Simulation summary

Mg$_2$MnRuN$_4$ (P2$_1$/m) by r²SCAN -> calculated minimum direct band gap 0.78 eV
C$_{12}$H$_{24}$MgO$_2$ (001) surface (P$\bar{1}$), top layer H, then H$_2$C, from the bulk band edges by r²SCAN+rVV10 -> E$_{vac}$ − E$_{VBM}$ 3.95 eV
KTbS$_2$ (R$\bar{3}$m) by r²SCAN+rVV10 -> mean force-constant self-term for K 42 N/m, mean force-constant self-term for Tb 138 N/m, mean force-constant self-term for S 99 N/m
CaMoF$_6$ (C2/m) by r²SCAN+U shifted to the HSE06 gap -> calculated absorption threshold measured from the band-gap energy 2.33 eV, direct optical absorption onset E$_{onset}$ at 10 μm⁻¹ 6.03 eV, direct optical absorption coefficient α at λ = 589 nm 0.00 per μm, ideal solar cell efficiency for a 0.5 μm thick absorber with direct absorption only 0.3 %
Sr$_3$InP (C2/m) by r²SCAN+rVV10 -> ε$_2$^inter(0.5 eV) 8.1, ε$_2$^inter(0.75 eV) 10, ε$_2$^inter(1 eV) 8.7, ε$_2$^inter(1.25 eV) 8.6, ε$_2$^inter(1.5 eV) 11, ε$_2$^inter(2 eV) 12
NaAgGeF$_6$ (P$\bar{3}$1c) by r²SCAN shifted to the HSE06 gap -> static refractive index n(0) 1.45, ion-clamped dielectric constant 2.09, refractive index at a wavelength of 589 nm 1.46, birefringence in the long-wavelength limit 0.006, birefringence at a wavelength of 589 nm 0.006, reciprocal dispersive power 72
Ba$_6$N$_3$H$_2$I (P$\bar{3}$m1) by r²SCAN+rVV10 -> principal EFG component V$_{zz}$ at the H site 0.028 ×10²¹ V/m², (V$_{xx}$ − V$_{yy}$)/V$_{zz}$ at the H site 0.00, H quadrupolar coupling magnitude 0.0019 MHz, position of the highest-frequency peak in the hydrogen NQR spectrum 0.0015 MHz, principal EFG component V$_{zz}$ at the I site 16.6 ×10²¹ V/m², (V$_{xx}$ − V$_{yy}$)/V$_{zz}$ at the I site 0.00
RuWO$_5$ (Amm2) by PBEsol+DMFT -> largest persistent d-electron local moment in the paramagnet 0.192 μB, largest equal-time local magnetic moment of any d shell 1.546 μB, m*/m$_{band}$ 1.193
ordered Bi$_2$Te$_{0.5}$S$_{2.5}$ (C2/m) by HSE06+SOC -> undoped thermopower at 300 K with ∇T along the direction of best electrical conduction -393 μV/K, undoped thermopower at 600 K with ∇T along the direction of best electrical conduction -270 μV/K, undoped thermopower at 900 K with ∇T along the direction of best electrical conduction -212 μV/K, undoped Seebeck coefficient along the second-best conducting direction at 300 K -392 μV/K, undoped Seebeck coefficient along the second-best conducting direction at 600 K -288 μV/K, undoped Seebeck coefficient along the second-best conducting direction at 900 K -236 μV/K
open-framework silicon (Si24) (Cmcm) by GGA-PBEsol -> G$_{VRH}$ 46.47 GPa, isotropic Young's modulus in the Voigt–Reuss–Hill (VRH) scheme 117.2 GPa, Hill-averaged Poisson ratio 0.261, calculated Vickers hardness (empirical relation) 7.017 GPa, longitudinal wave velocity of the polycrystalline aggregate 8.151 km s⁻¹; vs measured: Si (Fd-3m): shear modulus 64.1 GPa, Young's modulus 165 GPa (single crystal, whisker), microindentation hardness 1100 kgf/mm² (293 K, as cast), longitudinal speed of sound 8490 m/s (typical value); Si (diamond cubic, Fd-3m): Poisson's ratio 0.28 (300 K, (100) orientation)
GaMo$_4$Te$_4$Se$_4$ (F$\bar{4}$3m) by r²SCAN+rVV10 -> equilibrium crystal shape (ECS) elongation 1, flatness of the Wulff construction 1, Wulff area fraction of the main facet family 99 %, average surface energy of the equilibrium crystal shape 0.495 J/m², formation energy at a particle size of 5 nm -0.438 eV/atom, Wulff shape sphericity Ψ 0.81
In$_4$BAs$_5$ (R3m), fixed In$_4$BSb$_5$ cell by GGA-PBEsol -> min. optical phonon freq. at Γ (imag. as negative) -63.15 1/cm